At the r²SCAN level, tetragonal TlSe in I4/mmm shows a current spin polarisation (positive for majority spin) of 0.00 %, a min. plasma freq. over all directions of 2.88 eV, a maximum plasma frequency over all directions of 7.21 eV, a ρλ product of 13.8 10⁻¹⁶ Ω m², a ρλ along the best axis of 10.0 10⁻¹⁶ Ω m² and a ρλ along the worst axis of 58.8 10⁻¹⁶ Ω m².